When a neutral Zn monovacancy (V_Zn) in zinc sulfide in R3m, No. 160 (Zn-rich) is calculated with r2SCAN meta-GGA, the ΔE_f is 4.67 eV. When neutral antisite Pt on the Mg sublattice (Pt_Mg) in MgPt3 in I4/mmm, No. 139 (32-atom cell, Mg-rich) is calculated with revTPSS (remark: doubtful: it includes the strain energy of another functional's geometry), the ΔE_f is 2.61 eV. We ran DFT (PBEsol) on neutral interstitial Mg (Mg_i) in MgCd5Te6 in P2, No. 3 (24-atom cell, from the pure elements) (remark: doubtful) and found that its ΔE_f is 1.37 eV. When a neutral B monovacancy (V_B) in β-silicon triboride (site 8h at 0 0.07 0.28, B-rich) is calculated with r2SCAN meta-GGA, the ΔE_f is 3.26 eV. We ran r2SCAN meta-GGA on a neutral S monovacancy (V_S) in Pd16S7 in I-43m, No. 217 (site 6b at 0 0.5 0.5, S-rich) and found that its ΔE_f is 2.77 eV. When a neutral P monovacancy (V_P) in Ag3P11 in Cm, No. 8 (site 2a at 0.81 0 0.04, P-rich) is calculated with r2SCAN meta-GGA, the ΔE_f is 1.24 eV. When neutral Li at an interstitial site (Li_i) in Ga3Al2N2P3 in I-4m2, No. 119 (50-atom cell, from the pure elements) is calculated with optB86b-vdW (remark: doubtful: it includes the strain energy of another functional's geometry), the ΔE_f is -0.43 eV. We ran r2SCAN meta-GGA on a neutral V vacancy in scheelite-type ScVO4 in I41/a (V-rich) and found that its ΔE_f is 12.53 eV. We ran r2SCAN+rVV10 on a neutral La vacancy in La2IrSi3 in Fddd (La-rich) and found that its ΔE_f is 5.19 eV. We ran r2SCAN meta-GGA on a neutral O monovacancy (V_O) in Y8AlSi2O16(AsO4) in P1, No. 1 (O-rich) and found that its ΔE_f is 2.03 eV. When a neutral N monovacancy (V_N) in Zr6ON in R32, No. 155 (N-rich) is calculated with r2SCAN meta-GGA, the ΔE_f is 4.13 eV. When a neutral Sc monovacancy (V_Sc) in cubic Sc3In (Sc-rich) is calculated with r2SCAN meta-GGA, the ΔE_f is 1.61 eV. We ran r2SCAN+rVV10 on a neutral Mg vacancy in BaMg5Sb4 in P-3m1 (Mg-rich) and found that its ΔE_f is 1.86 eV. We ran MACE-MPA-0 (machine-learned potential) on a neutral Ta monovacancy (V_Ta) in Mg3TiTa3N8 in R-3m, No. 166 (30-atom cell, from the pure elements) and found that its ΔE_f is 8.92 eV. When neutral H at an interstitial site (H_i) in MgTa2N4 in Cmcm, No. 63 (42-atom cell, from the pure elements) is calculated with HSE06 hybrid DFT (remark: doubtful: it includes the strain energy of another functional's geometry), the ΔE_f is 0.07 eV. When neutral H at an interstitial site (H_i) in SnSi13 in I-4m2, No. 119 (28-atom cell, Sn-rich) is calculated with HSE06 hybrid DFT (remark: doubtful: it includes the strain energy of another functional's geometry), the ΔE_f is 1.62 eV.